Simulation summary

triclinic CsHfPS5 [P-1, No. 2] by r2SCAN+rVV10 -> mean Bader basin volume (Cs) 36.7 Å³, mean Bader basin volume (Hf) 12.4 Å³, mean Bader basin volume (P) 10.0 Å³, mean Bader basin volume (S) 31.8 Å³
monoclinic Rh2RuIrSe8 [P2/m, No. 10] by DFT (r2SCAN) -> field gradient Vzz (Rh) 4.89 ×10²¹ V/m², field gradient's asymmetry (Rh) 0.57, field gradient Vzz (Ru) -5.74 ×10²¹ V/m², field gradient's asymmetry (Ru) 0.78, quadrupole coupling size (Ru) 63.8 MHz, highest NQR line (Ru) 17.5 MHz
RbAu3Se2 [P-3m1] by HSE06 + spin-orbit coupling -> undoped conductivity over relaxation time (900 K) 0.00012 ×10¹⁸ per Ω m s
monoclinic BiAsSe3 [P21/m, No. 11] by r2SCAN + spin-orbit coupling (remark: The undoped crystal's own electrons and holes change the coefficient by 10 μV/K or more up to 10¹⁹ per cm³ at 600 K and up to 10²⁰ at 900 K, and the second set's often at heavier doping and lower temperature too. Those values hang on the gap, and on giving electrons and holes the same relaxation time. r2SCAN usually makes a gap too narrow. HSE06 gives these bands a gap of 0.67 eV) -> undoped Seebeck coefficient with scattering by density of states (300 K) -646 μV/K, undoped Seebeck coefficient with scattering by density of states (600 K) -281 μV/K, undoped Seebeck coefficient with scattering by density of states (900 K) -149 μV/K
orthorhombic LaRu2IrB2 [Cmmm, No. 65] by DFT (r2SCAN) -> wavelength (dip in reflectance) 480 nm, reflectance (dip in reflectance) 42 %
Ti2CuSi2 [C2/m] by DFT (r2SCAN) -> field gradient Vzz (Cu) -2.22 ×10²¹ V/m², field gradient's asymmetry (Cu) 0.79, quadrupole coupling size (Cu) 11.8 MHz, highest NQR line (Cu) 6.49 MHz
tetragonal LaSc2In3 [P4/mmm, No. 123] by DFT (r2SCAN) -> lowest optical phonon at the zone centre (negative if imaginary) 70.17 cm⁻¹
trigonal RbSrScCl6 [P-31c, No. 163] by r2SCAN+rVV10 -> electron mass (in the ab plane) 39 m_e
tetragonal Ba2Eu2Cu2Ti2O11 [P4/mmm, No. 123] by hybrid DFT (HSE06) -> theoretical least direct gap 0.16 eV
monoclinic SrAlSb2 [C2/c, No. 15] by hybrid DFT (HSE06) -> theoretical least direct gap 1.00 eV, theoretical band gap with spin-orbit coupling 0.85 eV, theoretical least direct gap with spin-orbit coupling 0.93 eV
orthorhombic K2NaInSb2 [Cmce, No. 64] by r2SCAN+rVV10 -> mean Bader basin volume (K) 24.7 Å³, mean Bader basin volume (Na) 10.1 Å³, mean Bader basin volume (In) 27.2 Å³, mean Bader basin volume (Sb) 56.5 Å³
monoclinic ZnAsS3 [C2/m, No. 12], +1.5% biaxial strain in the (001) plane, other dimensions held by HSE06+D3 -> lowest optical phonon at the zone centre (negative if imaginary) 51.64 cm⁻¹
NaMnIn2Cl5 [Cmc21] by r2SCAN+U+rVV10 -> electron density of states mass 1.6 m_e, effective density of conduction states at 300 K 5.3e+19 per cm³, distance to the next conduction band of its spin 0.23 eV, hole mass 1.7 m_e, hole density of states mass 2.3 m_e, effective density of valence states at 300 K 8.8e+19 per cm³
trigonal Cu2ThSb2 [P-3m1, No. 164] by DFT (LDA) -> elastic constant C33 140.5 GPa, elastic constant C44 2.04 GPa, Poisson's ratio (Hill average) 0.403
trigonal CoPd2Te2 [P321, No. 150] by DFT (r2SCAN) -> largest atomic moment 1.80 μB, magnetisation 0.00 T, size of the spin polarisation at Fermi level 0.00 %, lead of parallel spins over the best other order -65.9 meV per magnetic atom
rhombohedral Ba2LaNbO6 [R-3, No. 148], -0.8% biaxial strain in the (0001) plane by DFT (PBEsol) -> lowest optical phonon at the zone centre (negative if imaginary) -31.82 cm⁻¹, mean electronic relative permittivity 4.939, long-wavelength refractive index (mean over directions) 2.222, birefringence (extraordinary less ordinary index) -0.028